Na₂PbI₄ (space group #65), native iodine interstitial (Iᵢ), in the growth that favours it most | r²SCAN+rVV10 with HSE06 band edges | formation energy (E_F = E_g/2): 2.71 eV
Mg3Nb2O8 (space group Cmce), N on O's site, site 8f at 0 0.0 0.24, in the growth that favours it most | r²SCAN with HSE06 band edges | formation energy (E_F = E_g/2): 2.20 eV
Sn₃F₈ (space group #14), chlorine dopant on a fluorine site (ClF), site 4e at 0.31 0.04 0.14, in the growth that favours it most | r²SCAN+rVV10 with HSE06 band edges (remark: further charges may be stable) | formation energy (E_F = E_g/2): 0.50 eV
BiGaTe (space group #8), arsenic dopant on a tellurium site (AsTe), site 2a at 0.25 0 0.68, in the growth that favours it most | r²SCAN+rVV10 with HSE06 band edges | formation energy (E_F = E_g/2): 0.49 eV
HfS₂ (space group #166), fluorine dopant on a sulfur site (FS), in the growth that favours it most | r²SCAN+rVV10 with HSE06 band edges | formation energy (E_F = E_g/2): 0.10 eV
ordered Mg₀.₇₅Cd₀.₂₅Te (space group #115), aluminum dopant on a magnesium site (AlMg), site 2f at 0.5 0.5 0.25, in the growth that favours it most | r²SCAN+rVV10 with HSE06 band edges | formation energy (E_F = E_g/2): 0.11 eV
kieserite (MgSO₄·H₂O), lithium interstitial (Liᵢ), in the growth that favours it most | r²SCAN with HSE06 band edges (remark: further charges may be stable) | formation energy (E_F = E_g/2): 1.52 eV
BaSnF₆ (space group #148), nickel dopant on a tin site (NiSn), in the growth that favours it most | r²SCAN with HSE06 band edges | formation energy (E_F = E_g/2): 0.27 eV
CaP₂O₆ (space group #9), hydrogen interstitial (Hᵢ), in the growth that favours it most | r²SCAN with HSE06 band edges | formation energy (E_F = E_g/2): 1.50 eV
SiAs₄Se₈ (space group #216), nitrogen dopant on a selenium site (NSe), site 16e at 0.12 0.12 0.12, in the growth that favours it most | r²SCAN+rVV10 with HSE06 band edges | formation energy (E_F = E_g/2): 2.13 eV
SrCa₈As₆ (space group #148), lithium dopant on a calcium site (LiCa), site 18f at 0.0 0.34 0.78, in the growth that favours it most | r²SCAN+rVV10 with HSE06 band edges | formation energy (E_F = E_g/2): 0.51 eV
In4As3P (space group Pmm2), Tm on In's site, site 1b at 0 0.5 0.02, in the growth that favours it most | r²SCAN+rVV10 with HSE06 band edges | formation energy (E_F = E_g/2): 1.74 eV
OsGa₃ (space group #136), aluminum dopant on a gallium site (AlGa), site 8j at 0.35 0.35 0.27, in the growth that favours it most | r²SCAN with HSE06 band edges | formation energy (E_F = E_g/2): 0.07 eV
ordered Cd₀.₇₅Zn₀.₂₅Te (space group #121), missing zinc atom (VZn), in the growth that favours it most | r²SCAN+rVV10 with HSE06 band edges | formation energy (E_F = E_g/2): 0.88 eV
ferroelectric LiTaO3 (space group R3c), Ta vacancy, in the growth that favours it most | r²SCAN with HSE06 band edges | formation energy (E_F = E_g/2): 4.70 eV
titanite-type CaAlSiO₄F, cerium dopant on a calcium site (CeCa), in the growth that favours it most | r²SCAN with HSE06 band edges | formation energy (E_F = E_g/2): -0.15 eV
zinc-blende BeS, native sulfur interstitial (Sᵢ), in the growth that favours it most | r²SCAN with HSE06 band edges | formation energy (E_F = E_g/2): 4.07 eV
BaP₄Te₂ (space group #62), carbon dopant on a phosphorus site (CP), site 8d at 0.07 0.01 0.46, in the growth that favours it most | r²SCAN+rVV10 with HSE06 band edges | formation energy (E_F = E_g/2): 1.69 eV
AgZnInSe3 (space group Cm), N on Se's site, site 2a at 0.18 0 0.94, in the growth that favours it most | r²SCAN+rVV10 with HSE06 band edges | formation energy (E_F = E_g/2): 2.79 eV
CaSe₂O₅ (space group #61), native calcium interstitial (Caᵢ), in the growth that favours it most | r²SCAN with HSE06 band edges (remark: further charges may be stable) | formation energy (E_F = E_g/2): 4.03 eV
Y₂ZnS₄ (space group #62), fluorine dopant on a sulfur site (FS), site 4c at 0.07 0.25 0.74, in the growth that favours it most | r²SCAN with HSE06 band edges | formation energy (E_F = E_g/2): 0.70 eV
alpha-BeI₂ (space group #72), tellurium dopant on an iodine site (TeI), in equilibrium with the phases into which the crystal would decompose | r²SCAN+rVV10 with HSE06 band edges | formation energy (E_F = E_g/2): 1.28 eV
double perovskite Sr₂SmSbO₆, lithium dopant on a strontium site (LiSr), in the growth that favours it most | r²SCAN with HSE06 band edges | formation energy (E_F = E_g/2): 0.57 eV
AgCu₂PSe₄ (space group #121), native copper interstitial (Cuᵢ), in the growth that favours it most | r²SCAN with HSE06 band edges (remark: further charges may be stable) | formation energy (E_F = E_g/2): 1.27 eV